{"compound": "Ti3PtO", "space_group": "I4/mcm", "method": "DFT-r2SCAN", "N(EF) [per eV per atom]": 0.71}
{"compound": "C24H40O2", "space_group": "P-1", "method": "r2SCAN+rVV10", "me* [m₀]": 9.40}
{"compound": "WMnCoIr", "space_group": "Pmmm", "method": "DFT-r2SCAN", "interband ε2 at 0.5 eV": 39, "interband ε2 at 0.75 eV": 35, "interband ε2 at 1 eV": 37, "interband ε2 at 1.25 eV": 40, "interband ε2 at 1.5 eV": 40, "interband ε2 at 2 eV": 41}
{"compound": "ScCuGe", "space_group": "P63mc", "method": "DFT-r2SCAN", "Sc 3d projected DOS at the Fermi level (states/eV per Sc atom)": 0.23, "Cu 3d projected DOS at the Fermi level (states/eV per Cu atom)": 0.040, "Ge 4s projected DOS at the Fermi level (states/eV per Ge atom)": 0.002, "Ge 4p projected DOS at the Fermi level (states/eV per Ge atom)": 0.052}
{"compound": "amorphous Pb38Nb32Bi30 oxide", "method": "r2SCAN+rVV10", "remark": "a learned potential made the glass; this method failed its lab check; its conductivities tend to be low", "Allen-Feldman thermal conductivity at 600 K [W/mK]": 0.502}
{"compound": "Ni2PdPt8", "space_group": "C2/m", "method": "DFT-r2SCAN", "NN Ni–Pt separation [Å]": 2.61, "NN Pd–Pt separation [Å]": 2.74}
{"compound": "Ba4TiRu3O12", "space_group": "R-3m", "method": "DFT-r2SCAN", "ΔHf [eV per atom]": -2.44}
{"compound": "Fe2SbS3", "space_group": "Pm", "method": "DFT-r2SCAN", "N(EF) including spin-orbit coupling [per eV per atom]": 0.22}
{"compound": "Ba2GaTaO6", "space_group": "Fm-3m", "system": "holes", "method": "r2SCAN + SOC", "Seebeck coefficient α for a doping density of 1e+18/cm³ at 900 K [uV/K]": 857, "Seebeck coefficient α for a doping density of 1e+19/cm³ at 900 K [uV/K]": 658, "Seebeck coefficient α for a doping density of 1e+20/cm³ at 900 K [uV/K]": 460, "Seebeck coefficient α for a doping density of 1e+21/cm³ at 900 K [uV/K]": 263}
{"compound": "inverse spinel Fe2TiO4", "space_group": "Imma", "method": "DFT-PBEsol", "spin contribution to the Fe magnetic moment [Bohr magnetons]": 3.05, "lab value": "Fe2TiO4 (phase not stated): ordered moment = 4.2 μB (for Fe, 4.2 K)"}
{"compound": "tetragonal BaTiO3(110) with a SiO2(100) (P41212) overlayer", "method": "r2SCAN+rVV10", "shortest film–substrate distance [Å]": 1.60}
{"compound": "L12 Pt3Cd", "method": "MACE-MPA-0 (machine-learned potential)", "remark": "without LO-TO splitting", "highest-frequency Γ mode without LO–TO splitting [cm^-1]": 172}
{"compound": "MgAl2O4", "space_group": "Cmcm", "system": "oxygen-site arsenic (As_{O}) (next to 4 Al), site fraction 1/40", "method": "DD-r2SCANH", "computed energy separation between the highest filled and lowest empty states [eV]": 4.031, "total magnetic moment per cell [Bohr magnetons]": 1, "largest local magnetic moment (spin contribution) [Bohr magnetons]": 0.415}
{"compound": "LaNi2C4", "space_group": "I41/amd", "method": "DFT-r2SCAN", "ΔHf [eV per atom]": 0.58}
{"compound": "NiCu", "space_group": "Pm-3m", "system": "using the IrCu cell parameters", "method": "optB86b-vdW", "density of states within about 0.2 eV of the Fermi energy [states/eV per atom]": 1.727, "mean magnitude of the group velocity on the Fermi surface [10⁵ m/s]": 1.722, "spin polarization P close to the Fermi level [%]": -63.35, "largest local magnetic moment (spin contribution) [Bohr magnetons]": 0.267}
{"compound": "Hg2CdS3", "space_group": "Cmc21", "system": "(310) slab", "method": "r2SCAN+rVV10", "remark": "perhaps lowered by a distortion", "E_surf [J m⁻²]": 0.38}
{"compound": "BiCo2BP2O10", "space_group": "P21/m", "system": "at a temperature of 300 K", "method": "r2SCAN+U", "lattice component of thermal conductivity (κl) [W/mK]": 3.5, "isotopically pure lattice thermal conductivity [W/mK]": 3.5, "lattice thermal conductivity κL for 100 nm grains [W/mK]": 2.4, "lattice thermal diffusivity αL [mm²/s]": 1.4, "isochoric heat capacity per unit volume [MJ/(m³ K)]": 2.46, "heat-capacity-weighted anharmonic linewidth-to-frequency ratio in percent": 2.0}
{"compound": "Sr2PtZn4Ge3", "space_group": "P-4m2", "method": "DFT-r2SCAN", "EFG asymmetry parameter η at the Sr site": 1, "size of the Sr NMR quadrupolar coupling CQ [MHz]": 7.28, "position of the highest-frequency peak in the strontium NQR spectrum [MHz]": 1.11}
{"compound": "AgAuP3", "space_group": "C2/m", "method": "DFT-r2SCAN", "remark": "By 300 K the gap moves by over half of itself, which is too much for a theory of second order", "fixed-lattice dE_VBM/dT at room temperature [meV/K]": -0.22, "zero-point renormalization of the valence band maximum at fixed lattice parameters [meV]": -5, "electron–phonon renormalisation of the valence band maximum at room temperature with fixed lattice parameters [meV]": -63}
{"compound": "NiPt2", "space_group": "Cmcm", "method": "DFT-r2SCAN", "free-carrier plasma energy without interband screening [eV]": 5.26, "lowest bare plasma energy over all polarisations [eV]": 4.47, "−ε1/ε2 at 633 nm": 0.75, "total solar absorptance of an opaque surface [%]": 25, "light transmittance τv of a 10 nm layer [%]": 17, "hyperbolic spectral bandwidth Δ(ħω) [eV]": 0.00}
{"compound": "LaNb4S8", "space_group": "C2/m", "method": "DFT-r2SCAN", "occupation n_5d per La atom": 1.6, "occupation n_4f per La atom": 0.2, "EF-referenced center of mass of the occupied La 4f partial DOS [eV]": -2.43, "occupation n_4d per Nb atom": 4.0, "occupation n_3p per S atom": 4.5, "EF-referenced center of mass of the occupied S 3p partial DOS [eV]": -3.57}
{"compound": "Mg4WRh5", "space_group": "P4/mmm", "method": "DFT-r2SCAN", "modulus of rigidity (G) [GPa]": 64.7, "modulus of elasticity in tension [GPa]": 169, "Poisson's ratio ν": 0.31, "volumetric mass density [g cm⁻³]": 9.00, "K [GPa]": 144, "universal anisotropy index (5G_V/GR + KV/KR − 6)": 1.2}
{"compound": "Ga2SnS4", "space_group": "Cccm", "method": "DFT-r2SCAN", "occupation n_3p per S atom": 4.6, "occupied S 3p band centre relative to the VBM [eV]": -2.78}
{"compound": "La2NiRh4Sb3", "space_group": "P-4m2", "method": "DFT-r2SCAN", "magnitude of the spin contribution to the nickel magnetic moment in the presence of SOC [Bohr magnetons]": 0.77, "magnitude of the spin contribution to the rhodium magnetic moment in the presence of SOC [Bohr magnetons]": 0.15, "total spin moment M_spin with spin–orbit coupling (SOC) [μB per formula unit]": 0.78}